Computed values

Compound  Space group  Theory  Elastic constant (C11) [GPa]  Elastic constant (C12) [GPa]  Elastic constant (C13) [GPa]  Elastic constant (C22) [GPa]  Elastic constant (C23) [GPa]  Elastic constant (C33) [GPa]
PdAuZn4  C2/m  r²SCAN  177  126  99.5  131  125  151